Task: estimate the r2SCAN + SOC result for C$_5$H$_6$NO$_3$P (space group Pna2$_1$, #33).
Answer: valence spin splitting 0.00 meV and conduction spin splitting 0.00 meV

Q: What does r2SCAN+rVV10 give for ReCs$_2$Br$_4$Cl$_2$ (space group C2/m, #12)?
A: The electron mass (along a) is 7.3 m_e and the electron mass (along b) is 15 m_e.

Task: estimate the r2SCAN result for Mn$_3$Mo$_3$N (space group Fd-3m, #227).
Answer: states at the Fermi level per eV per atom of its element (Mo 4d) 0.50, states at the Fermi level per eV per atom of its element (Mn 3d) 0.31 and states at the Fermi level per eV per atom of its element (N 2p) 0.082

Q: What does r2SCAN give for Zn$_3$Ir$_2$Ti$_3$ (space group P-62m, #189)?
A: The permittivity at 633 nm (ε1) is 1.4 and the permittivity at 633 nm (ε2) is 27.